{"formula": "Cu4MgO5", "sg": "C2/c", "xc": "hybrid DFT (HSE06)", "calculated E_g^dir [eV]": 3.38}
{"formula": "LaBiCu2O2Se2", "sg": "P4mm", "case": "Eu on La's site, in the growth that favours it most", "xc": "r²SCAN with HSE06 band edges", "formation energy at the VBM for charge state -1 [eV]": 0.60, "formation energy at the VBM for charge state -2 [eV]": 2.33}
{"formula": "Pd15SbY4", "sg": "P4/mmm, tetragonal", "xc": "DFT (r2SCAN)", "Re(ε) at 633 nm": 8.8, "Im(ε) at 633 nm": 18}
{"formula": "B4BiMn3O12", "sg": "C2, monoclinic", "xc": "r²SCAN+U", "specific heat at constant volume at 298 K [J g⁻¹ K⁻¹]": 0.521}
{"formula": "Ca3O9Sc4", "sg": "R3, rhombohedral", "xc": "MACE-MPA-0 (machine-learned potential)", "lowest zone-centre optic mode frequency (negative when imaginary) [1/cm]": 114.3}
{"formula": "C3SiV6", "sg": "P2_1/m, monoclinic", "xc": "DFT (r2SCAN)", "resistivity × MFP, worst axis [×10⁻¹⁶ Ω m²]": 26.0}
{"formula": "AsSn", "sg": "C2/m, monoclinic", "xc": "r²SCAN+rVV10", "formation energy from the elements [eV/atom]": -0.08}
{"formula": "PbS4Tm2", "sg": "Pnma, orthorhombic", "xc": "r²SCAN shifted to the HSE06 gap", "remark": "4f levels left out", "photon energy hν at the 1 per micron onset of direct absorption [eV]": 3.48, "calculated E_onset − E_g [eV]": 0.38, "photon energy hν at the 10 per micron onset of direct absorption [eV]": 3.77, "absorption coefficient at 589 nm from direct transitions [per μm]": 0.00, "maximum theoretical PV efficiency for a 0.5-micrometer-thick absorber (direct absorption only) [%]": 1.3}
{"formula": "BCa2PPt6", "sg": "Pmmn, orthorhombic", "xc": "DFT (r2SCAN)", "Pt 5d orbital occupancy per atom": 9.0, "centre of gravity of the occupied Pt 5d states with respect to the Fermi energy [eV]": -3.48, "B 2p orbital occupancy per atom": 2.8, "centre of gravity of the occupied B 2p states with respect to the Fermi energy [eV]": -5.07, "P 3p orbital occupancy per atom": 3.6, "centre of gravity of the occupied P 3p states with respect to the Fermi energy [eV]": -5.35}
{"formula": "FeNbMoO6", "sg": "P42nm", "xc": "r²SCAN+U", "m* of holes parallel to the (001) plane [mₑ]": 5.0}
{"formula": "AsBaCaH", "sg": "P6_3mc, hexagonal", "xc": "evGW0@PBEsol", "calculated lowest direct bandgap [eV]": 2.735}
{"formula": "Br5CuFeTl", "sg": "C2/c, monoclinic", "xc": "r²SCAN+U+rVV10", "average volume of thallium atoms by Bader partitioning [Å3]": 31.2, "average volume of copper atoms by Bader partitioning [Å3]": 12.7, "average volume of iron atoms by Bader partitioning [Å3]": 14.0, "average volume of bromine atoms by Bader partitioning [Å3]": 35.0}
{"formula": "chalcopyrite BeCN2", "sg": "I-42d, tetragonal", "xc": "hybrid DFT (HSE06)", "calculated E_g^dir [eV]": 5.18, "ρ_calc [g/cc]": 3.38}
{"formula": "H4Li2Mg", "sg": "Pbam, orthorhombic", "xc": "DFT (r2SCAN)", "hull distance [meV atom⁻¹]": 20, "crystal binding energy relative to isolated atoms [eV/atom]": 2.39, "ρ_calc [g/cc]": 1.07}
{"formula": "O3SiZn", "sg": "Pnc2, orthorhombic", "case": "(010) surface plane, film 10.8 angstroms in thickness", "xc": "r²SCAN+D3(BJ)-ATM", "surface energy γ [J/m^2]": 1.13}
{"formula": "Y12Fe5Pb", "sg": "Immm", "case": "double counting: fixed, bands: r2scan, kelvin: 600", "xc": "r²SCAN+DMFT at 600 K with a fixed double counting, paramagnetic", "paramagnetic DMFT band gap [eV]": 0.0}
{"formula": "La3Mg2Pt3", "sg": "P63/mcm", "xc": "DFT (r2SCAN)", "ε_2^inter(3 eV)": 11, "ε_2^inter(5 eV)": 7.3}
{"formula": "Zr5ZnSb3", "sg": "P63/mcm", "xc": "DFT (r2SCAN)", "T_c using a Morel–Anderson pseudopotential μ* of 0.10 [K]": 0.00, "T_c using a Morel–Anderson pseudopotential μ* of 0.16 [K]": 0.00}
{"formula": "cubic O3Y2", "case": "N_O-Al_Y pair", "xc": "hybrid DFT (HSE06)", "metastable (+2/+1) double donor level above the valence band [eV]": 2.58, "metastable (+2/+1) double donor level below the conduction band [eV]": 3.08, "metastable (+1/0) donor level above the valence band [eV]": 2.02, "metastable (+1/0) donor level below the conduction band [eV]": 3.64}
{"formula": "BaCuSr", "sg": "I4mm, tetragonal", "xc": "DFT (PBEsol)", "bulk modulus [GPa]": 19}
{"formula": "H3In2O9P3", "sg": "P6_3/m, hexagonal", "case": "absolute temperature 300 K", "xc": "DFT (r2SCAN)", "median group speed of heat-carrying modes in the direction of poorest heat conduction [km s⁻¹]": 1.3}
{"formula": "C5H10BrN3O", "sg": "P-1, triclinic", "xc": "r²SCAN+rVV10", "size of the Br NMR quadrupolar coupling C_Q [MHz]": 20.9, "maximum bromine nuclear quadrupole resonance (NQR) frequency [MHz]": 11.6}
{"formula": "Bi4SnSr", "sg": "C2/m, monoclinic", "xc": "r²SCAN+rVV10", "average Sr Bader charge [e]": 1.39, "average Sn Bader charge [e]": 0.08, "average Bi Bader charge [e]": -0.37}
{"formula": "GeSi5Ti3", "sg": "C2, monoclinic", "case": "uniaxially strained by -0.75% along [100]", "xc": "DFT (r2SCAN)", "d_max from Si to its first coordination shell [Å]": 2.806, "average Poisson strain [%]": 0.092}
{"formula": "SeZr2", "sg": "Pnnm, orthorhombic", "xc": "DFT (r2SCAN)", "abs. cross section per particle volume (small sphere in water, 400–700 nm) [μm²/μm³]": 15, "abs. cross section per particle volume (small sphere in water, 700–1350 nm) [μm²/μm³]": 4.9}
{"formula": "B4Ba2S13Sr5", "sg": "C2/c, monoclinic", "xc": "r²SCAN shifted to the HSE06 gap", "static refractive index n(0)": 2.14, "ε_∞": 4.57, "real part of the complex refractive index at 589 nm": 2.22, "static electronic birefringence": 0.060, "birefringence (λ = 589 nm)": 0.065, "ν_d": 18}
{"formula": "Ag2BaP2Sr", "sg": "P-3m1, trigonal", "case": "conduction electrons", "xc": "HSE06 + SOC", "peak relaxation-time-normalized power factor at room temperature [×10¹⁰ W/(m K² s)]": 22, "peak relaxation-time-normalized power factor at 600 K [×10¹⁰ W/(m K² s)]": 41, "peak relaxation-time-normalized power factor at 900 K [×10¹⁰ W/(m K² s)]": 61}
{"formula": "Ba2CuO6W", "sg": "I4/mmm, tetragonal", "case": "absolute temperature 300 K", "xc": "DFT (r2SCAN)", "50% thermal conductivity accumulation frequency at 100 nm grain size [1/cm]": 96, "90% thermal conductivity accumulation frequency at 100 nm grain size [1/cm]": 339}
{"formula": "Be2GeN2O", "sg": "Pmc2_1, orthorhombic", "xc": "DFT (r2SCAN)", "calculated energy band gap [eV]": 4.39}
{"formula": "Na2O6SnTe", "sg": "P-31c, trigonal", "xc": "DFT (r2SCAN)", "low-frequency dielectric constant": 8.1}
{"formula": "cubic O3Sc2", "sg": "Ia-3, cubic", "case": "H_i-N_O pair", "xc": "hybrid DFT (HSE06)", "remark": "N_O–H_i(+5) may not be converged", "(+5/+3) transition level above the valence band [eV]": 1.09, "(+5/+3) transition level below the conduction band [eV]": 4.61}
{"formula": "VO2", "sg": "P-1", "case": "(100) surface, 9.2 Å film", "xc": "hybrid DFT (HSE06)", "maximum local spin moment [μB]": 1.454}